Task: estimate the r²SCAN result for CdHg<sub>2</sub>Zn<sub>2</sub>Se<sub>5</sub> (cadmium mercury zinc selenide) [R3m] (R3m order with 12% unlike pairs).
Answer: energy relative to the R3m order with 0% unlike pairs -0.542 meV/atom